First-principles data

1. VNiSi (space group Pnma), (210) surface, ending in Si over V: r2SCAN meta-GGA shift of the outer Si atoms toward the vacuum, relative to the slab midplane 0.05 Å
2. Nb₃Cl₈ (triniobium octachloride) (space group P3̄m1, trigonal), (0001) facet, outermost layer 3 Cl, subsurface Cl: r2SCAN+rVV10 shift of the outer Cl atoms toward the vacuum, relative to the slab midplane 0.01 Å
3. silver platinum fluoride (AgPtF₅) (space group C2/c, monoclinic), (010) facet, outermost layer 2 F, subsurface Ag: r2SCAN meta-GGA shift of the outer F atoms toward the vacuum, relative to the slab midplane -0.06 Å
4. Fe2Mo3O12 (space group Pbcn), (100) surface, ending in O over O and MoO: r2SCAN+U shift of the outer O atoms toward the vacuum, relative to the slab midplane -0.09 Å
5. Cr₄GeTe₈ (space group F4̄3m, cubic), (110) facet, outermost layer CrTe₂, subsurface Cr₂GeTe₄: r2SCAN+rVV10 shift of the outer Te atoms toward the vacuum, relative to the slab midplane 0.09 Å, shift of the outer Cr atoms toward the vacuum, relative to the slab midplane -1.38 Å
6. barium gold phosphide (BaAuP) (space group P6₃/mmc, hexagonal), (101̄2) facet, outermost layer AuP, subsurface 2 Ba: r2SCAN+rVV10 shift of the outer Au atoms toward the vacuum, relative to the slab midplane -0.29 Å, shift of the outer P atoms toward the vacuum, relative to the slab midplane -0.19 Å
7. magnesium nickel oxide (MgNiO₃) (space group Pnma, orthorhombic), (100) facet, outermost layer 2 O, subsurface Mg: r2SCAN+U shift of the outer O atoms toward the vacuum, relative to the slab midplane -0.17 Å
8. rubidium tin bromide (RbSn₂Br₅) (space group I4/mcm, tetragonal), (101) facet, outermost layer half a plane of Br, subsurface Br and Sn: r2SCAN+rVV10 shift of the outer Br atoms toward the vacuum, relative to the slab midplane 0.06 Å
9. manganese palladium germanide (MnPdGe) (space group P6̄2m, hexagonal), (101̄0) facet, outermost layer Mn, subsurface Ge: r2SCAN meta-GGA shift of the outer Mn atoms toward the vacuum, relative to the slab midplane -0.24 Å
10. Ca₃Si₂P₄ (space group P2₁/c, monoclinic), (100) facet, outermost layer Ca (out of CaSi), subsurface half a plane of P, Si, 2 Ca, Si (out of CaSi) and P: r2SCAN meta-GGA shift of the outer Ca atoms toward the vacuum, relative to the slab midplane -0.52 Å
11. Bi₄Sr₈OF₂ (space group I4/mmm, tetragonal), (101) facet, outermost layer half a plane of SrO, subsurface Sr: r2SCAN+rVV10 shift of the outer Sr atoms toward the vacuum, relative to the slab midplane 0.08 Å, shift of the outer O atoms toward the vacuum, relative to the slab midplane -0.10 Å
12. lanthanum silicide (La₅Si₃) (space group I4/mcm, tetragonal), (001) facet, outermost layer half a plane of Si, subsurface 2 La: r2SCAN meta-GGA shift of the outer Si atoms toward the vacuum, relative to the slab midplane -0.69 Å
13. barium gold sulfide (BaAu₂S₂) (space group I4₁/amd, tetragonal), (101) facet, outermost layer half a plane of Au, subsurface BaS: r2SCAN+rVV10 shift of the outer Au atoms toward the vacuum, relative to the slab midplane -1.40 Å
14. intermetallic MgZn₃ (space group R3̄m, rhombohedral), (011̄2) facet, outermost layer 3 Zn, subsurface Mg: r2SCAN meta-GGA shift of the outer Zn atoms toward the vacuum, relative to the slab midplane 0.03 Å
15. NbRu (space group P4/mmm), (001) surface, ending in half a plane of Ru over Nb: r2SCAN meta-GGA shift of the outer Ru atoms toward the vacuum, relative to the slab midplane -0.30 Å
16. RuAsTe (space group P2₁/c, monoclinic), (100) facet, outermost layer Te, subsurface Ru: r2SCAN meta-GGA shift of the outer Te atoms toward the vacuum, relative to the slab midplane 0.04 Å